Calculated properties

* Ca₃Cd₂In in Cmmm, No. 65: DFT (r2SCAN) free-carrier plasma energy without interband screening 5.77 eV, smallest principal value of unscreened ħω_p 5.61 eV, lowest plasmon energy ħω_pl 10.03 eV, −Re(ε)/Im(ε) at a wavelength of 633 nm 0.22, solar absorptance at zero transmittance 32 %, T_lum (film thickness 10 nm) 35 %
* BaMg₉Rh₂ in I4₁/amd, No. 141: DFT (r2SCAN) free-carrier plasma energy without interband screening 3.05 eV, smallest principal value of unscreened ħω_p 2.95 eV, lowest plasmon energy ħω_pl 10.39 eV, −Re(ε)/Im(ε) at a wavelength of 633 nm 0.70, solar absorptance at zero transmittance 30 %, T_lum (film thickness 10 nm) 30 %
* NiSn₃Sr in Pmn2₁, No. 31: DFT (r2SCAN) free-carrier plasma energy without interband screening 3.04 eV, smallest principal value of unscreened ħω_p 2.66 eV, lowest plasmon energy ħω_pl 12.75 eV, −Re(ε)/Im(ε) at a wavelength of 633 nm 0.14, solar absorptance at zero transmittance 38 %, T_lum (film thickness 10 nm) 19 %
* CPbZr₂ MAX phase: DFT (r2SCAN) free-carrier plasma energy without interband screening 4.94 eV, smallest principal value of unscreened ħω_p 2.97 eV, lowest plasmon energy ħω_pl 15.76 eV, solar absorptance at zero transmittance 45 %, T_lum (film thickness 10 nm) 24 %, spectral width of the indefinite-permittivity range 0.00 eV
* CaAg2Ga6 in Immm: DFT (r2SCAN) free-carrier plasma energy without interband screening 4.85 eV, smallest principal value of unscreened ħω_p 4.49 eV, lowest plasmon energy ħω_pl 13.03 eV, −Re(ε)/Im(ε) at a wavelength of 633 nm 0.14, solar absorptance at zero transmittance 37 %, T_lum (film thickness 10 nm) 16 %
* In₃Ir₂Mg₃Pd in P-62m, No. 189: DFT (r2SCAN) free-carrier plasma energy without interband screening 5.00 eV, smallest principal value of unscreened ħω_p 3.74 eV, lowest plasmon energy ħω_pl 13.82 eV, −Re(ε)/Im(ε) at a wavelength of 633 nm 0.62, solar absorptance at zero transmittance 34 %, T_lum (film thickness 10 nm) 34 %
* Co₂MnNPt in P4/mmm, No. 123: DFT (r2SCAN) free-carrier plasma energy without interband screening 3.75 eV, smallest principal value of unscreened ħω_p 3.41 eV, lowest plasmon energy ħω_pl 21.55 eV, solar absorptance at zero transmittance 45 %, T_lum (film thickness 10 nm) 20 %, spectral width of the indefinite-permittivity range 0.00 eV
* Au₁₁CaPd in C2/m, No. 12: DFT (r2SCAN) free-carrier plasma energy without interband screening 5.37 eV, smallest principal value of unscreened ħω_p 4.27 eV, −Re(ε)/Im(ε) at a wavelength of 633 nm 0.68, solar absorptance at zero transmittance 33 %, T_lum (film thickness 10 nm) 35 %, spectral width of the indefinite-permittivity range 0.00 eV
* Ti2RhIr in Fm-3m: DFT (r2SCAN) free-carrier plasma energy without interband screening 4.34 eV, smallest principal value of unscreened ħω_p 4.26 eV, lowest plasmon energy ħω_pl 11.29 eV, solar absorptance at zero transmittance 44 %, T_lum (film thickness 10 nm) 28 %, average interband ε₂ between 800 and 2500 nm 28
* LaB2C2 in I4/mcm: DFT (r2SCAN) free-carrier plasma energy without interband screening 4.69 eV, smallest principal value of unscreened ħω_p 3.87 eV, lowest plasmon energy ħω_pl 1.60 eV, photon-energy span of the clear window above the plasmon 0.00 eV, solar absorptance at zero transmittance 55 %, T_lum (film thickness 10 nm) 53 %
* GaTiY in P4/nmm, No. 129: DFT (r2SCAN) free-carrier plasma energy without interband screening 2.87 eV, smallest principal value of unscreened ħω_p 1.87 eV, lowest plasmon energy ħω_pl 14.15 eV, −Re(ε)/Im(ε) at a wavelength of 633 nm 0.03, solar absorptance at zero transmittance 48 %, T_lum (film thickness 10 nm) 30 %
* CaGa₁₀Mg₂ in Fmmm, No. 69: DFT (r2SCAN) free-carrier plasma energy without interband screening 6.97 eV, smallest principal value of unscreened ħω_p 6.42 eV, lowest plasmon energy ħω_pl 13.19 eV, −Re(ε)/Im(ε) at a wavelength of 633 nm 0.91, solar absorptance at zero transmittance 19 %, T_lum (film thickness 10 nm) 10 %
* Y4AsTeSe2 in P2/m: r2SCAN+rVV10 free-carrier plasma energy without interband screening 3.98 eV, smallest principal value of unscreened ħω_p 3.24 eV, lowest plasmon energy ħω_pl 2.03 eV, photon-energy span of the clear window above the plasmon 0.00 eV, −Re(ε)/Im(ε) at a wavelength of 633 nm 0.35, solar absorptance at zero transmittance 50 %
* AuOTiZr₂ in P4/mmm, No. 123: DFT (r2SCAN) free-carrier plasma energy without interband screening 3.17 eV, lowest plasmon energy ħω_pl 15.70 eV, −Re(ε)/Im(ε) at a wavelength of 633 nm 0.10, solar absorptance at zero transmittance 43 %, T_lum (film thickness 10 nm) 24 %, average interband ε₂ between 800 and 2500 nm 37
* CuIn in Cmcm: DFT (r2SCAN) free-carrier plasma energy without interband screening 8.60 eV, smallest principal value of unscreened ħω_p 8.10 eV, lowest plasmon energy ħω_pl 11.74 eV, −Re(ε)/Im(ε) at a wavelength of 633 nm 0.63, solar absorptance at zero transmittance 19 %, T_lum (film thickness 10 nm) 18 %
* Au₁₃Mg₃ in P4mm, No. 99: DFT (r2SCAN) free-carrier plasma energy without interband screening 6.27 eV, smallest principal value of unscreened ħω_p 5.27 eV, −Re(ε)/Im(ε) at a wavelength of 633 nm 2.6, solar absorptance at zero transmittance 21 %, T_lum (film thickness 10 nm) 46 %, spectral width of the indefinite-permittivity range 0.00 eV
* Ga₂Si₂Sr in I4/mmm, No. 139: DFT (r2SCAN) free-carrier plasma energy without interband screening 6.38 eV, smallest principal value of unscreened ħω_p 2.60 eV, lowest plasmon energy ħω_pl 13.80 eV, solar absorptance at zero transmittance 39 %, T_lum (film thickness 10 nm) 23 %, spectral width of the indefinite-permittivity range 0.37 eV
* Y6Ru5Ag in Immm: DFT (r2SCAN) free-carrier plasma energy without interband screening 4.86 eV, lowest plasmon energy ħω_pl 11.14 eV, −Re(ε)/Im(ε) at a wavelength of 633 nm 0.32, solar absorptance at zero transmittance 41 %, T_lum (film thickness 10 nm) 37 %, spectral width of the indefinite-permittivity range 0.00 eV
* AgAu₄La₅ in P4/mmm, No. 123: DFT (r2SCAN) free-carrier plasma energy without interband screening 5.10 eV, smallest principal value of unscreened ħω_p 4.64 eV, lowest plasmon energy ħω_pl 10.44 eV, −Re(ε)/Im(ε) at a wavelength of 633 nm 0.25, solar absorptance at zero transmittance 38 %, T_lum (film thickness 10 nm) 34 %
* Ag₃Ba₃Mg₈ in Immm, No. 71: DFT (r2SCAN) free-carrier plasma energy without interband screening 3.36 eV, smallest principal value of unscreened ħω_p 3.05 eV, lowest plasmon energy ħω_pl 8.94 eV, −Re(ε)/Im(ε) at a wavelength of 633 nm 1.3, solar absorptance at zero transmittance 28 %, T_lum (film thickness 10 nm) 41 %
* TiCoAl2 in P4/mmm: DFT (r2SCAN) free-carrier plasma energy without interband screening 3.41 eV, lowest plasmon energy ħω_pl 17.87 eV, solar absorptance at zero transmittance 46 %, T_lum (film thickness 10 nm) 29 %, average interband ε₂ between 800 and 2500 nm 33
* InIr₄SnZn₂ in P4/mmm, No. 123: DFT (r2SCAN) free-carrier plasma energy without interband screening 5.19 eV, lowest plasmon energy ħω_pl 18.32 eV, solar absorptance at zero transmittance 45 %, T_lum (film thickness 10 nm) 25 %, spectral width of the indefinite-permittivity range 0.00 eV, average interband ε₂ between 800 and 2500 nm 21
* Bi₃PtSn in C2/m, No. 12: r2SCAN+rVV10 free-carrier plasma energy without interband screening 3.57 eV, smallest principal value of unscreened ħω_p 3.32 eV, lowest plasmon energy ħω_pl 13.73 eV, −Re(ε)/Im(ε) at a wavelength of 633 nm 0.23, solar absorptance at zero transmittance 34 %, T_lum (film thickness 10 nm) 14 %
* Hf₆PdSn₂ in P-62m, No. 189: DFT (r2SCAN) free-carrier plasma energy without interband screening 4.08 eV, smallest principal value of unscreened ħω_p 1.94 eV, lowest plasmon energy ħω_pl 15.89 eV, −Re(ε)/Im(ε) at a wavelength of 633 nm 0.05, solar absorptance at zero transmittance 44 %, T_lum (film thickness 10 nm) 24 %
* La2YPd2 in P4/mbm: DFT (r2SCAN) free-carrier plasma energy without interband screening 2.64 eV, smallest principal value of unscreened ħω_p 2.44 eV, lowest plasmon energy ħω_pl 10.48 eV, −Re(ε)/Im(ε) at a wavelength of 633 nm 0.21, solar absorptance at zero transmittance 41 %, T_lum (film thickness 10 nm) 28 %
* Ca3CuAl3 in C2/m: DFT (r2SCAN) free-carrier plasma energy without interband screening 3.70 eV, smallest principal value of unscreened ħω_p 2.41 eV, lowest plasmon energy ħω_pl 11.82 eV, −Re(ε)/Im(ε) at a wavelength of 633 nm 0.64, solar absorptance at zero transmittance 35 %, T_lum (film thickness 10 nm) 36 %
* half-Heusler FeSbTi: DFT (r2SCAN) free-carrier plasma energy without interband screening 3.17 eV, lowest plasmon energy ħω_pl 0.86 eV, photon-energy span of the clear window above the plasmon 0.00 eV, solar absorptance at zero transmittance 57 %, T_lum (film thickness 10 nm) 32 %, average interband ε₂ between 800 and 2500 nm 7.4
* Ga4Al in P4/mmm: DFT (r2SCAN) free-carrier plasma energy without interband screening 8.79 eV, smallest principal value of unscreened ħω_p 8.29 eV, lowest plasmon energy ħω_pl 13.78 eV, −Re(ε)/Im(ε) at a wavelength of 633 nm 2.0, solar absorptance at zero transmittance 15 %, T_lum (film thickness 10 nm) 15 %
* GeSbZr in P4/nmm, No. 129: DFT (r2SCAN) free-carrier plasma energy without interband screening 4.45 eV, smallest principal value of unscreened ħω_p 2.38 eV, lowest plasmon energy ħω_pl 17.44 eV, solar absorptance at zero transmittance 49 %, T_lum (film thickness 10 nm) 20 %, spectral width of the indefinite-permittivity range 0.00 eV
* Ta3Ga in I-4: DFT (r2SCAN) free-carrier plasma energy without interband screening 1.74 eV, smallest principal value of unscreened ħω_p 1.68 eV, lowest plasmon energy ħω_pl 20.29 eV, solar absorptance at zero transmittance 43 %, T_lum (film thickness 10 nm) 21 %, spectral width of the indefinite-permittivity range 0.00 eV
* Co₆Ge₆Yb in P6/mmm, No. 191: DFT (r2SCAN) free-carrier plasma energy without interband screening 2.43 eV, smallest principal value of unscreened ħω_p 2.04 eV, lowest plasmon energy ħω_pl 18.51 eV, solar absorptance at zero transmittance 48 %, T_lum (film thickness 10 nm) 28 %, spectral width of the indefinite-permittivity range 0.00 eV
* AsPd₂SnSr in P4/nmm, No. 129: DFT (r2SCAN) free-carrier plasma energy without interband screening 4.81 eV, smallest principal value of unscreened ħω_p 2.89 eV, lowest plasmon energy ħω_pl 11.71 eV, −Re(ε)/Im(ε) at a wavelength of 633 nm 0.75, solar absorptance at zero transmittance 37 %, T_lum (film thickness 10 nm) 44 %